DFT results

[DFT-HSE06] trigonal SnGeSi₄ [P3̄m1, no. 164], neutral Si antisite on the Sn site, 36-atom cell, from the pure elements (remark: doubtful: it includes the strain energy of another functional's geometry): formation energy = -0.55 eV
[DFT-r2SCAN] Rh5IrZn4 [P4/mmm]: states at Fermi level with spin-orbit coupling = 0.58 per eV per atom, cohesive energy with spin-orbit coupling = 4.16 eV/atom
[DFT-r2SCAN] tetragonal RhZr₄Ge [I422, no. 97]: field gradient Vzz (Ge) = 8.49 ×10²¹ V/m², field gradient's asymmetry (Ge) = 0.00, quadrupole coupling size (Ge) = 40.2 MHz, highest NQR line (Ge) = 6.70 MHz
[DFT-PBEsol] alpha-PbO2-type GeO₂ [Pbcn, no. 60], (021) surface plane: surface energy = 1.20 J/m²